crystal, symmetry, method, result
Y6SbAs3Se2, C2, r²SCAN, cell volume 607.1 Å³; number of formula units Z 2; volume per atom 25.29 Å³
SrCaCuSi, R3m, r²SCAN+rVV10, cell volume (hexagonal axes) 347.3 Å³; number of formula units Z 3